Computed values

Q: What does r2SCAN+rVV10 give for P63/mmc BN(0001) on Fm-3m HfN(100) (remark: this method missed its lab check)?
A: The static permittivity of the film's bulk crystal along the normal is 3.34 and the electronic permittivity of the film's bulk crystal along the normal is 2.77.

Task: estimate the r2SCAN+rVV10 result for hexagonal BN (0001) on a 1L SnS2 substrate (remark: this method missed its lab check).
Answer: static permittivity of the film's bulk crystal along the normal 3.34 and electronic permittivity of the film's bulk crystal along the normal 2.77